Simulation summary

formula & space group & case & theory & result \\
\hline
Zr2MoZn & P4/mmm & - & r2SCAN meta-GGA & unscreened free-electron (Drude) plasma energy 4.85 eV; minimum unscreened plasma energy over polarizations 4.21 eV; ħω of the lowest plasmon 17.35 eV; solar absorptance at zero transmittance 43 %; visible light transmission (VLT) through a 10 nm film 24 %; width of the photon-energy range with hyperbolic dispersion 0.00 eV \\
Pu2CuCsS4 & Cmcm & - & r2SCAN meta-GGA & first-neighbor distance r(Cu–S) 2.33 Å; first-neighbor distance r(Pu–S) 2.76 Å; first-neighbor distance r(Cs–S) 3.39 Å \\
UCsBr6 & R-3m & - & r2SCAN+U & hole effective mass in the ab plane 2.8 m₀; hole eff. mass (c direction) 2.3 m₀ \\
AlV4C2P & P-6m2 & (10-11)-oriented surface, top layer V, then C & r2SCAN meta-GGA & electron work function 3.52 eV \\
CoFe6Ge & P4/mmm & - & r2SCAN meta-GGA & iron 3d density of states at the Fermi energy per eV per iron atom 0.58; cobalt 3d density of states at the Fermi energy per eV per cobalt atom 0.16; germanium 4s density of states at the Fermi energy per eV per germanium atom 0.051; germanium 4p density of states at the Fermi energy per eV per germanium atom 0.24 \\
PtNiCo6 & P4/mmm & periodic 2/2 multilayer & HSE06 hybrid DFT & calculated band gap 0.00 eV \\
Cu3SrBaO5 & Amm2 & - & AM05 & volume per atom 14.0 Å³ per atom \\
Y4As2PTe & P2/m & - & r2SCAN+rVV10 & bulk resistivity times mean free path along the axis where the product is largest 28.9 ×10⁻¹⁶ Ω m² \\